Simulation summary

Ag1 Br2 I1 (space group C2/m) by r2SCAN (remark: doubtful) -> reciprocal of the direction-averaged inverse hole effective mass 1.246 m_0
La1 N2 O1 Ta1 (space group P21/m) by PBEsol (remark: doubtful) -> reciprocal of the direction-averaged inverse hole effective mass 1.018 m_0
ZrSn3S5Se3 (space group R3m) by optB88-vdW (remark: doubtful: the gap is so narrow that the bands may be inverted) -> reciprocal of the direction-averaged inverse hole effective mass 0.354 m_0
Hg1 Mg2 Se6 Zn3 (space group P3m1) by r2SCAN-L -> reciprocal of the direction-averaged inverse hole effective mass 0.360 m_0
Ba3 Hf2 S4 Se4 Sr1 (space group P1) by r2SCAN (remark: doubtful) -> reciprocal of the direction-averaged inverse hole effective mass 1.585 m_0
Cd3 Te5 Zn2 (space group I-4m2) by TASK -> reciprocal of the direction-averaged inverse hole effective mass 0.281 m_0
CH3Cl3Sn (space group Pnma), applied [001]–[010] shear of +3.6% by rVV10 (remark: doubtful) -> reciprocal of the direction-averaged inverse hole effective mass 1.366 m_0
Br6 Cs2 Th1 (space group Fm-3m), at the lattice parameters of Cs2ThI6 by PBEsol (remark: doubtful) -> reciprocal of the direction-averaged inverse hole effective mass 2.224 m_0
Ge1 Pb4 Se3 Te2 (space group R-3m) by LDA (remark: doubtful: the gap is so narrow that the bands may be inverted) -> reciprocal of the direction-averaged inverse hole effective mass 0.086 m_0
I4 Rb2 S1 (space group I4/mmm) by TASK (remark: doubtful) -> reciprocal of the direction-averaged inverse hole effective mass 5.179 m_0
Ac2SiBr2 (space group P-3m1) by rVV10 (remark: doubtful) -> reciprocal of the direction-averaged inverse hole effective mass 0.569 m_0
Cs1 Na1 Pd1 Se2 (space group Imm2) by PBEsol -> reciprocal of the direction-averaged inverse hole effective mass 0.744 m_0
Cs5F4Cl (space group C2/m) by LDA (remark: doubtful) -> reciprocal of the direction-averaged inverse hole effective mass 5.069 m_0
Cd1 Mg1 S1 Se1 (space group I41md) by PBEsol -> reciprocal of the direction-averaged inverse hole effective mass 0.400 m_0, isotropic shear modulus μ (Hill approximation) 39.85 GPa, modulus of elasticity (Hill average) 101.4 GPa, maximum zone-centre phonon frequency ω_max of the modelled cell 265.9 1/cm, mixing enthalpy with respect to I41/amd MgCdS2 and I41/amd MgCdSe2 9.888 meV per atom, polycrystalline Poisson's ratio ν (Hill average) 0.272
Cs4 H4 S1 Se2 Te1 (space group Cm) by LDA (remark: doubtful) -> reciprocal of the direction-averaged inverse hole effective mass 0.865 m_0
Ba1 F6 K1 La1 (space group P3) by EV93 (remark: doubtful) -> reciprocal of the direction-averaged inverse hole effective mass 2.375 m_0
fluorotribromomethane (space group Pnma), P = 1.5 GPa by GLLB-SC (remark: doubtful) -> reciprocal of the direction-averaged inverse hole effective mass 2.878 m_0
SrLi2SiTe4 (space group I222) by WC -> reciprocal of the direction-averaged inverse hole effective mass 0.416 m_0
Pb2AlNbO6 (space group Fm-3m) by r2SCAN+rVV10 -> reciprocal of the direction-averaged inverse hole effective mass 0.446 m_0
Ga1 K1 Pb1 S4 (space group I-4) by r2SCAN -> reciprocal of the direction-averaged inverse hole effective mass 1.333 m_0, isotropic shear modulus μ (Hill approximation) 9.25 GPa, modulus of elasticity (Hill average) 23.80 GPa, elastic modulus C11 40.75 GPa, elastic modulus C12 10.77 GPa
Ni1 O4 Pt1 (space group P-3m1), (3+3) SL by rVV10 (remark: doubtful: the gap is so narrow that the bands may be inverted) -> reciprocal of the direction-averaged inverse hole effective mass 2.333 m_0
Ag6AsPS6 (space group R3) by PBEsol+D3(BJ) (remark: doubtful: it relaxed to a cell whose proportions differ from the given one's by over 8%) -> reciprocal of the direction-averaged inverse hole effective mass 0.375 m_0
C2H8N6NiS2 (space group P21/c), P = 1 GPa by LDA (remark: doubtful) -> reciprocal of the direction-averaged inverse hole effective mass 5.432 m_0
Cd1 Pb4 Se2 Te3 (space group R3m) by PBEsol (remark: doubtful: the gap is so narrow that the bands may be inverted) -> reciprocal of the direction-averaged inverse hole effective mass 0.505 m_0